First-principles data

Within r²SCAN, a neutral Rh vacancy (13-fold site) in LaRh6In5 (Cmmm) (36-atom cell) is found to have a N(E) within ~0.4 eV of EF of 0.404 states/eV per atom.

Within r²SCAN, tetragonal MgAg₂SiS₄ (I-4, no. 82) is found to have an average Bader volume per Ag atom of 22.1 Å³, an average Bader volume per Mg atom of 6.3 Å³, an average Bader volume per Si atom of 5.8 Å³ and an average Bader volume per S atom of 29.2 Å³.

trigonal VCaKCl₆ (P-31c, no. 163) was studied in r²SCAN+U+rVV10, where its cell volume per atom equals 28 A^3/atom.

In28Ga3AsO48 (P-1) was studied in HSEsol, where its cell volume per atom equals 12 A^3/atom.